Computed values

monoclinic Ag2Ba2Te3 (space group C2/m, monoclinic) by r2SCAN+rVV10 → cell volume V 929.0 Å³, number of formula units Z 4
hexagonal MoTiSe2Te2 (space group P-6m2, hexagonal) by PBE+D3(BJ) → unit cell volume (6 atoms) 133.9 Å³
tetragonal Co2Sc3Mg (space group P4/mmm, tetragonal) by PBEsol → conventional cell volume (6 atoms) 104.5 Å³
orthorhombic MgCuLaS3 (space group Cmcm, orthorhombic) by HSEsol → unit cell volume 449.0 Å³, number of atoms in the cell 24
rhombohedral KP3 (space group R3, rhombohedral) by HSE06 → unit-cell volume (hexagonal axes) 2331 Å³, number of formula units Z 18
orthorhombic NiLuGe3 (space group Cmmm, orthorhombic) by r2SCAN → volume of the conventional unit cell 347.4 Å³, number of formula units Z 4
beta-Ti by PBEsol → conventional cell volume (2 atoms) 33.02 Å³, volume per atom 16.51 Å³
Pb2SnTiO6 (space group P4/mmm) by MACE-MPA-0 (machine-learned potential) → volume of the unit cell 132.4 Å³, number of formula units Z 1
SnGe4Se3Te2 (space group R3m) by PET-OMAD-S (machine-learned potential) → cell volume (hexagonal axes, 30 atoms) 734.4 Å³
orthorhombic Pt2BaP (space group Fddd, orthorhombic) by HSE06 → unit cell volume 838.0 Å³, number of formula units Z 8
tetragonal GaNiLu2 (space group P4/mmm, tetragonal) by r2SCAN → unit cell volume (Z = 1) 77.40 Å³
tetragonal Y3La4 (space group I4/mmm, tetragonal) by r2SCAN → volume of the unit cell 507.9 Å³, number of atoms in the cell 14
B6N5Sb (space group Amm2) by PBE+D3(BJ) → cell volume 249.8 Å³, number of formula units Z 2
In4PAsSb2 (space group Pm) by PET-OMat-S (machine-learned potential) → volume of the conventional unit cell 256.2 Å³, number of formula units Z 1, volume per atom 32.03 Å³
cubic La32GeN31 (space group Pm-3m, cubic) by r2SCAN → volume of the unit cell 1213 Å³, number of atoms in the cell 64, volume per atom 18.96 Å³
InSbSe (space group Pm) by r2SCAN → volume of the conventional unit cell 209.9 Å³, number of formula units Z 2
orthorhombic Mo3Nb2W (space group Cmmm, orthorhombic) by r2SCAN → volume of the conventional unit cell (12 atoms) 196.4 Å³
cubic Ni3CoFe12 (space group Pm-3m, cubic) by EAM (force field) → volume of the unit cell (Z = 1) 186.4 Å³, volume per atom 11.65 Å³
monoclinic Ag2B2S2TeSe (space group C2, monoclinic) by r2SCAN → cell volume V 296.4 Å³, number of formula units Z 2
tetragonal In3YN4 (space group I-42m, tetragonal) by HSE06+D3 → unit cell volume 251.0 Å³, number of atoms in the cell 16
orthorhombic Sn2InSb (space group Pmma, orthorhombic) by r2SCAN+rVV10 → volume of the conventional unit cell (8 atoms) 282.2 Å³, volume per atom 35.27 Å³
orthorhombic Sn5Cu6Ca3 (space group Immm, orthorhombic) by r2SCAN → volume of the conventional unit cell 555.8 Å³, number of formula units Z 2, volume per atom 19.85 Å³
rhombohedral InCu2 (space group R3m, rhombohedral) by PBEsol → conventional cell volume (hexagonal axes, Z = 3) 137.3 Å³
monoclinic Sb2BiPTe2Se4 (space group Cm, monoclinic) by LDA → volume of the unit cell 541.9 Å³, number of formula units Z 2
orthorhombic Ru2LaP (space group Cmcm, orthorhombic) by r2SCAN → volume of the conventional unit cell (Z = 4) 291.8 Å³, volume per atom 18.24 Å³
Al3GaTe4 (space group Pm-3m) by r2SCAN → unit-cell volume 199.5 Å³, number of formula units Z 1
monoclinic Al4GaP2Sb2As (space group C2, monoclinic) by MACE-MPA-0 (machine-learned potential) → cell volume (40 atoms) 979.9 Å³
orthorhombic PtRb2Se2 (space group Cmc21, orthorhombic) by r2SCAN+rVV10 → unit-cell volume (20 atoms) 593.8 Å³
Li2PdO2 (space group Immm) by PBE → unit cell volume (Z = 2) 106.3 Å³
orthorhombic V2O5 (space group Cmcm, orthorhombic) by r2SCAN → unit cell volume (28 atoms) 413.8 Å³, volume per atom 14.78 Å³
hexagonal Co6MnV (space group P-6m2, hexagonal) by rVV10 → volume of the unit cell (8 atoms) 86.04 Å³
orthorhombic W2TiB4 (space group Pmma, orthorhombic) by r2SCAN → cell volume (Z = 2) 133.6 Å³